Calculated properties

According to r²SCAN, MgMn4P2 (Cmmm) has a V/N of 14.9 A^3/atom. At the SevenNet-l3i5 (machine-learned potential) level, trigonal Bi2STeH2 (P-3m1, no. 164) shows a V/N of 19.0 A^3/atom. At the MACE-MPA-0 (machine-learned potential) level, Mo3TiC4 (Cmmm) shows a V/N of 10.3 A^3/atom. According to r²SCAN+U, HfGeVO6 (P42nm) has a V/N of 10.5 A^3/atom. At the CAM-B3LYP+SOC level, tetragonal ordered InAs0.25Sb0.75 (I-42m, no. 121) shows a V/N of 33.1 A^3/atom. According to r²SCAN, Ba2CdUO6 (Fm-3m) has a V/N of 16.2 A^3/atom. At the OFR2 level, tetragonal MgHf2TiN4 (P4/mmm, no. 123) shows a V/N of 10.7 A^3/atom. At the r²SCAN level, orthorhombic BiNbMo4O16 (Pma2, no. 28) shows a V/N of 13.6 A^3/atom. At the PET-MAD-S 1.6 (machine-learned potential) level, In3Al2B2N7 (I4mm) (at 3 GPa) shows a V/N of 10.1 A^3/atom. According to r²SCAN, monoclinic MoPAs (C2/m, no. 12) has a V/N of 15.7 A^3/atom. According to r²SCAN, tetragonal Sc2AuAl2 (P4/mbm, no. 127) has a V/N of 19.2 A^3/atom. According to r²SCAN, Au4In2Bi (C2/c) has a V/N of 22.1 A^3/atom.